Q: What does DFT (PBEsol) give for a (001)-oriented slab of Rh2Ni3 (about 13 Å thick ({110} on the underlying cubic axes))?
A: The electronic DOS in a window of about ±0.2 eV centered on the Fermi energy is 1.920 states/eV per atom, the spin polarization near E_F is -28.51 % and the largest local magnetic moment (spin contribution) is 0.713 Bohr magnetons.

Task: estimate the r2SCAN meta-GGA result for Nb3C2 (space group No. 12).
Answer: electronic DOS in a window of about ±0.2 eV centered on the Fermi energy 0.491 states/eV per atom

Q: What does DFT-LDA give for rutile-type RuO2?
A: The electronic DOS in a window of about ±0.2 eV centered on the Fermi energy is 0.579 states/eV per atom.

Task: estimate the v2-sregTM result for a MgYPt2Si2(11-20) slab (space group No. 164) (8.4 Å film).
Answer: electronic DOS in a window of about ±0.2 eV centered on the Fermi energy 0.563 states/eV per atom

Task: estimate the DFT (PBEsol) result for a MnPt3Cu(001) slab (space group No. 63) (7.7 Å film) (remark: not the ground state).
Answer: electronic DOS in a window of about ±0.2 eV centered on the Fermi energy 0.840 states/eV per atom, spin polarization near E_F 22.31 % and largest local magnetic moment (spin contribution) 3.950 Bohr magnetons

Task: estimate the DFT-LDA result for NbTiSe4 (space group Cmmm).
Answer: electronic DOS in a window of about ±0.2 eV centered on the Fermi energy 0.543 states/eV per atom

Task: estimate the HSE06 hybrid DFT result for Hf4MoPd (space group No. 123).
Answer: electronic DOS in a window of about ±0.2 eV centered on the Fermi energy 1.037 states/eV per atom

Task: estimate the DFT-LDA result for Ca2ScSe3 (space group No. 71) (on the lattice of Ca2LaSe3).
Answer: electronic DOS in a window of about ±0.2 eV centered on the Fermi energy 0.542 states/eV per atom

Q: What does r2SCAN meta-GGA give for Hf5Bi4 (space group No. 87) (+1.6% biaxial strain in the (001) plane)?
A: The electronic DOS in a window of about ±0.2 eV centered on the Fermi energy is 0.843 states/eV per atom and the avg. in-plane stress (+ = tension) is 1.519 GPa.

Q: What does SCAN+rVV10 give for ordered Zr0.5Hf0.5Zn2 (space group No. 216)?
A: The electronic DOS in a window of about ±0.2 eV centered on the Fermi energy is 1.154 states/eV per atom.

Task: estimate the SCAN+rVV10 result for Pb3SnO (space group Pm-3m).
Answer: electronic DOS in a window of about ±0.2 eV centered on the Fermi energy 0.208 states/eV per atom

Q: What does DFT (PBEsol) give for ordered Mg0.5Zn0.5HfPt2 (space group No. 166) (+2.4% uniaxial strain along [0001])?
A: The electronic DOS in a window of about ±0.2 eV centered on the Fermi energy is 0.494 states/eV per atom, the E_strained − E_unstrained is 3.983 meV atom⁻¹ and the longitudinal stress in uniaxial tension (+) or compression (−) is 3.000 GPa.